Calculated properties

Compound & Space group & Theory & ε_s \\
\hline
CsKPdO2 & C2/m & DFT (PBEsol) & 11.8 \\